V₄Ru₅Cu [P4/mmm, tetragonal] was studied in r²SCAN, where its interband imaginary permittivity ε″ at 0.5 eV equals 62, its interband imaginary permittivity ε″ at 0.75 eV equals 49, its interband imaginary permittivity ε″ at 1 eV equals 45, its interband imaginary permittivity ε″ at 1.25 eV equals 47, its interband imaginary permittivity ε″ at 1.5 eV equals 48 and its interband imaginary permittivity ε″ at 2 eV equals 45.

Hf₆CuIn₂ [P-62m, hexagonal] was studied in r²SCAN, where its interband imaginary permittivity ε″ at 3 eV equals 10 and its interband imaginary permittivity ε″ at 5 eV equals 8.8.